Simulation summary

## CuNiCr2O8 [C2/m], (100) surface, ending in O over O and Cr, from the bulk band edges
r2SCAN+U results
surface ionisation energy: 7.63 eV

## BaNi<sub>2</sub>S<sub>4</sub> [P2<sub>1</sub>/m], (001) surface plane, S-terminated, with 2 S beneath, from the bulk band edges
DFT-r2SCAN results
surface ionisation energy: 6.11 eV

## Ag<sub>2</sub>CdGeS<sub>4</sub> [Pna2<sub>1</sub>], (100) surface plane, AgCdS<sub>2</sub>-terminated, with GeS beneath, from the bulk band edges
DFT-r2SCAN results
surface ionisation energy: 6.08 eV

## AgMgGaTe3 [Cm], (010) surface
DFT-r2SCAN results
surface ionisation energy: 5.40 eV